DFT results

Within PET-MAD, on structures that it relaxed and DFT didn't, an IrIn3(111) slab [P42/mnm] (remark: on (111), nearest to Ir) is found to have a barrier to splitting gaseous H2 by a learned potential, which relaxed the structures of 0.28 eV, a transition-state energy for splitting H2 by a learned potential, which relaxed the structures of 0.28 eV and an energy of H2's fragments side by side by a learned potential, which relaxed the structures of -0.30 eV.